C2H9N4O4As (space group Cc, No. 9) / r2SCAN+D3(BJ) / conventional cell volume (Z = 4): 724.4 Å³
InAl3As4 (space group I4/mmm, No. 139) / DFT-PBEsol / unit-cell volume: 309.9 Å³ / number of formula units Z: 2
HfNb2O6 (space group C222, No. 21) / revPBE / conventional cell volume: 437.1 Å³ / number of atoms in the cell: 18
Na2AsF5 (space group I4mm, No. 107) / PET-MAD-S 1.6 (machine-learned potential) / cell volume (16 atoms): 210.7 Å³